AMSET without the carriers' screening of phonons (r2SCAN's bands fitted to HSE06's, with spin-orbit coupling) gives CaPdP2O7 [Imma, no. 74] a relative contribution of polar optical phonons to electron scattering in the pure crystal at 600 K of 90 %, an AMSET n-type PF_best/PF_worst at 600 K and the optimal doping for the best axis of 5.6, an AMSET power factor at 600 K and optimal electron doping along the most favourable axis of 0.6 μW/(cm K²), an electrical conductivity at an electron concentration of 10¹⁹ cm⁻³ and 600 K (AMSET) of 0.00 S/cm and a μ_n from AMSET at 600 K and 10¹⁹ electrons/cm³ of 0.0 cm² V⁻¹ s⁻¹.